formula  space group  system  functional  frequency below which heat is carried (50%) [cm-1]  frequency below which heat is carried (90%) [cm-1]
NaO2Pr  I41/amd  calculated at 300 K  r2SCAN  57  205
SrLu2O4 (strontium lutetium oxide)  Fd-3m  calculated at 600 K  r2SCAN  45  124
YBiO4  P2/c  at 600 K  r2SCAN  65  363
CsRbWS4  P21/m  at 300 K  r2SCAN+rVV10  23  55
Sr3As2  Pnma  at 300 K  r2SCAN+rVV10  45  116
Ca2HfO6Rh  P21/c  calculated at 300 K  r2SCAN  64  172
Ba2CuO3  Immm  calculated at 600 K  r2SCAN  57  215
Sr2YTaO6 (strontium yttrium tantalate)  P21/c  calculated at 600 K  r2SCAN  60  234
BaO6RhSb  P312  calculated at 600 K  r2SCAN  59  216
Hf2FePtSb2  I-42d  at 300 K  r2SCAN  56  125
double perovskite Lu2MnNiO6  -  calculated at 600 K  r2SCAN+U  57  229
Li3NbO4 (lithium orthoniobate)  P2/c  calculated at 300 K  r2SCAN  71  309
As2BaMnO8  C2/m  calculated at 600 K  r2SCAN+U  144  479
Er2O2Se  P-3m1  at 300 K  r2SCAN  84  140
AlIrF6  R-3  at 600 K  r2SCAN  67  217
LaMnO4  P21/c  calculated at 300 K  r2SCAN+U  52  185